Computed values

interfacial gallium impurity on silicon lattice sites, WSi₂(110) on Si(001), impurity sheet density 1.12×10¹⁴ cm⁻²
functional: HSE06
remark: an idealized interface; the same calculation in r2SCAN failed its lab check
segregation energy (from the interior of Si): -1.36 eV
segregation energy (from the interior of WSi2): -0.95 eV
partition energy (inside WSi2 less inside Si): -0.41 eV
shift of the electron barrier (doped less clean): -0.07 eV

Ga2AlBN4 [P-42m], -0.75% biaxial strain in the (001) plane
functional: MS2
energy relative to the unstrained cell: 1.306 meV/atom
mean in-plane stress, positive in tension: -2.712 GPa

Bi3InS6 [R3m], holes
functional: r2SCAN + SOC
remark: The undoped crystal's own electrons and holes change the coefficient by 10 μV/K or more up to 10¹⁸ per cm³ at 600 K and up to 10¹⁹ at 900 K, and the second set's often at heavier doping and lower temperature too. Those values, of which some even have their sign reversed, hang on the gap, and on giving electrons and holes the same relaxation time. r2SCAN usually makes a gap too narrow. HSE06 gives these bands a gap of 0.81 eV
Seebeck coefficient at 900 K (doping 1e+19 per cm³): 345 μV/K
Seebeck coefficient at 900 K (doping 1e+20 per cm³): 287 μV/K
Seebeck coefficient at 900 K (doping 1e+21 per cm³): 156 μV/K

CuSbS3 [R-3], electrons
functional: r2SCAN + SOC
remark: The undoped crystal's own electrons and holes change the coefficient by 10 μV/K or more up to 10¹⁹ per cm³ at 600 K and up to 10²⁰ at 900 K, and the second set's often at heavier doping and lower temperature too. Those values hang on the gap, and on giving electrons and holes the same relaxation time. r2SCAN usually makes a gap too narrow. HSE06 gives these bands a gap of 0.86 eV
Seebeck coefficient at 300 K (doping 1e+18 per cm³): -277 μV/K
Seebeck coefficient at 300 K (doping 1e+19 per cm³): -158 μV/K
Seebeck coefficient at 300 K (doping 1e+20 per cm³): -84 μV/K
Seebeck coefficient at 300 K (doping 1e+21 per cm³): -16 μV/K

omeiite (OsAs₂) [Pnnm, No. 58], at a temperature of 300 K
functional: r²SCAN
lattice thermal conductivity (a): 28 W/(m K)
lattice thermal conductivity (b): 30 W/(m K)
lattice thermal conductivity (c): 31 W/(m K)

Na₂Ni₂NpS₄ [C2/m, No. 12]
functional: r²SCAN
energy above hull: 69 meV/atom
cohesive energy: 4.29 eV/atom
density: 5.00 g/cm³
formation energy with spin-orbit coupling: -1.208 eV/atom

WMo₂PtN [P4/mmm, No. 123]
functional: r²SCAN
reflectance (450 nm): 64 %
reflectance (550 nm): 54 %
reflectance (633 nm): 56 %
reflectance (650 nm): 58 %

hexagonal CuI(11-20) on a monoclinic LuNbO₄(010) substrate
functional: r2SCAN+rVV10
work of separation: 0.314 J/m²
shortest distance across: 2.04 Å
interface dipole: 0.196 eV

BaCuScTe₂Se [Cmcm, No. 63], F(Te), in the growth regime where the defect forms most readily
functional: r2SCAN+rVV10 with HSE06 band edges
formation energy with Fermi level in mid gap: 1.80 eV

CuAu₃Zn₄ [R-3m, No. 166]
functional: r²SCAN
unscreened plasma energy of free electrons: 9.02 eV
least unscreened plasma energy over polarisations: 8.77 eV
lowest plasmon: 11.99 eV
plasmonic quality −ε1/ε2 at 633 nm: 1.7
sunlight absorbed by an opaque piece: 19 %
daylight through a 10 nm film: 36 %

Ta₂Al₃Co₃ [C222, No. 21]
functional: LAK
remark: doubtful
density of states within about 0.4 eV of the Fermi level: 0.494 states/eV per atom
spin polarisation near the Fermi level: 9.34 %
largest spin moment on one atom: 1.852 μB

Ta₃MoCo₂ [Fmm2, No. 42]
functional: r²SCAN
states at Fermi level with spin-orbit coupling: 0.76 per eV per atom

CaLaNiO₄ [I4mm, No. 107]
functional: r2SCAN+U
unscreened plasma energy of free electrons: 2.10 eV
least unscreened plasma energy over polarisations: 0.73 eV
lowest plasmon: 1.73 eV
width of clear window above plasmon: 0.00 eV
sunlight absorbed by an opaque piece: 75 %
daylight through a 10 nm film: 82 %

K₂ScPuO₄ [P2/m, No. 10]
functional: r²SCAN
volume: 15.5 Å³ per atom

C12H20Cl8N2Ni3O2 [P-1]
functional: r2SCAN+rVV10
elastic constant (C11): 39.8 GPa
elastic constant (C12): 13.2 GPa
elastic constant (C13): 11.8 GPa
elastic constant (C22): 36.2 GPa
elastic constant (C23): 11.3 GPa
elastic constant (C33): 30.8 GPa

BaTm₂O₄ [Pnma, No. 62], at a temperature of 600 K
functional: r²SCAN
lattice thermal conductivity within one 100 nm grain (a): 2.1 W/(m K)
lattice thermal conductivity within one 100 nm grain (b): 4.3 W/(m K)
lattice thermal conductivity within one 100 nm grain (c): 1.9 W/(m K)

Ba3Cu2Zn2As4 [P-3m1]
functional: r2SCAN+rVV10
mean phonon frequency (Ba): 91 cm-1
mean phonon frequency (Cu): 128 cm-1
mean phonon frequency (Zn): 125 cm-1
mean phonon frequency (As): 148 cm-1

ordered In₀.₅Al₀.₅As₀.₅Sb₀.₅ [Pmn2₁, No. 31], (110) face, 11.2 Å thick film
functional: HSE06
calculated band gap: 1.63 eV

NbCoAl₂ [P4/mmm, No. 123]
functional: r²SCAN
states at the Fermi level: 0.39 per eV per atom

CdBeS₂ [I-42d, No. 122], Hᵢ, in the growth regime where the defect forms most readily
functional: r2SCAN with HSE06 band edges
formation energy with Fermi level at valence band top (charge +1): 0.18 eV
formation energy with Fermi level at valence band top (charge -1): 4.65 eV

C₁₁H₈N₂S [P2₁, No. 4]
functional: r2SCAN+rVV10
bulk over shear modulus: 2.63
longitudinal sound speed: 3.34 km/s
transverse sound speed: 1.68 km/s
mean sound speed: 1.88 km/s
Debye temperature: 259 K
minimum lattice thermal conductivity: 0.79 W/(m K)

LuNiGa₂ [Cmcm, No. 63]
functional: r²SCAN
unscreened plasma energy of free electrons: 4.24 eV
least unscreened plasma energy over polarisations: 3.50 eV
lowest plasmon: 14.93 eV
plasmonic quality −ε1/ε2 at 633 nm: 0.13
sunlight absorbed by an opaque piece: 44 %
daylight through a 10 nm film: 24 %

Gd₂GaGe [Amm2, No. 38]
functional: r²SCAN
quadrupole coupling size (Ge): 28.9 MHz
highest NQR line (Ge): 4.70 MHz

zircon-type ScVO₄
functional: Meep, on r2SCAN+U with the gap of HSE06
wire-grid extinction ratio at 193 nm: 35.6 dB
wire-grid transmittance at 193 nm: 24 %

La7GdO12 [I212121]
functional: r²SCAN
bulk modulus: 121 GPa

Nd₄N₂Se₃ [C2/c, No. 15]
functional: r2SCAN shifted to the HSE06 gap
remark: 4f levels left out
calculated onset above band gap: 0.28 eV
onset of direct absorption at 10 per μm: 3.24 eV
direct absorption at 589 nm: 0.00 per μm
efficiency of an ideal solar cell 0.5 μm thick by direct absorption: 12.4 %

Hf₅BN₄ [I4/m, No. 87]
functional: r²SCAN
absorption of a small sphere in water (400 to 700 nm): 34 μm²/μm³
absorption of a small sphere in water (700 to 1350 nm): 4.9 μm²/μm³

Cu₂O₃ [Ia-3, No. 206]
functional: r²SCAN
states at the Fermi level per eV per atom of its element (Cu 3d): 0.46
states at the Fermi level per eV per atom of its element (O 2p): 0.45

K₂NaCdCl₅ [Cmc2₁, No. 36]
functional: r2SCAN+rVV10
field gradient Vzz (Na): -1.24 ×10²¹ V/m²
field gradient's asymmetry (Na): 0.66
quadrupole coupling size (Na): 3.12 MHz
highest NQR line (Na): 1.67 MHz
field gradient Vzz (Cd): -5.22 ×10²¹ V/m²
field gradient's asymmetry (Cd): 0.85

CrSiSe₃ [R-3, No. 148]
functional: r2SCAN+rVV10
energy above hull: 0.0 meV/atom
cohesive energy: 4.00 eV/atom
density: 4.78 g/cm³

Ni(BF₄)₂ [C2/c, No. 15]
functional: r2SCAN+U+rVV10
magnetic moment: 0.18 μB per atom

Mn₂CrO₆ [P-31m, No. 162]
functional: HSE06
calculated least direct gap: 0.86 eV